Calculated properties

La2Ir3Si5 (Ibam, orthorhombic)
functional: r2SCAN
optical reflectivity R at 450 nm: 43 %
optical reflectivity R at 550 nm: 40 %
optical reflectivity R at 633 nm: 42 %
optical reflectivity R at 650 nm: 42 %

YScZn (P6_3/mmc, hexagonal)
functional: r2SCAN
optical reflectivity R at 450 nm: 39 %
optical reflectivity R at 550 nm: 37 %
optical reflectivity R at 633 nm: 46 %
optical reflectivity R at 650 nm: 50 %

CoIr3 (R-3m)
functional: r2SCAN
optical reflectivity R at 450 nm: 70 %
optical reflectivity R at 550 nm: 74 %
optical reflectivity R at 633 nm: 76 %
optical reflectivity R at 650 nm: 77 %